| crystal | space group | method | result |
|---|---|---|---|
| PtAgIrAu<sub>3</sub> | P4mm, #99 | PET-MAD-S 1.6 (machine-learned potential) | unit cell volume 99.67 Å³; number of formula units Z 1; volume per atom 16.61 Å³ |
| PbGa<sub>3</sub>Te<sub>3</sub>I<sub>2</sub> | P3m1, #156 | r²SCAN+rVV10 | unit cell volume (18 atoms) 605.9 Å³ |
| hexagonal Gd<sub>2</sub>O<sub>2</sub>S | P-3m1, #164 | GGA-PBEsol | unit cell volume (5 atoms) 83.25 Å³; volume per atom 16.65 Å³ |
| RuNbO<sub>4</sub> | P-42<sub>1</sub>m, #113 | SG4 | unit cell volume 131.1 Å³; number of formula units Z 2 |
| CuBSTe | I2<sub>1</sub>2<sub>1</sub>2<sub>1</sub>, #24 | GGA-PBEsol | unit cell volume 273.6 Å³; number of formula units Z 4 |
| B82 Ni<sub>2</sub>In | - | GGA-PBEsol | unit cell volume 81.99 Å³; number of formula units Z 2 |
| W<sub>2</sub>PtAl<sub>3</sub> | R-3m, #166 | HSEsol+SOC | unit cell volume (hexagonal axes, Z = 3) 257.6 Å³ |
| omeiite (OsAs<sub>2</sub>) | Pnnm, #58 | LDA | unit cell volume 99.18 Å³; number of formula units Z 2 |